| compound | space group | theory | result |
|---|---|---|---|
| ScZnSi | P63/mmc, #194 | r2SCAN | cell volume V (6 atoms) 99.00 Å³ |
| HfZrPtS3Se3 | Cm, #8 | PET-OMAD-S+D3(BJ) (machine-learned potential) | conventional cell volume (Z = 2) 360.3 Å³; volume per atom 20.01 Å³ |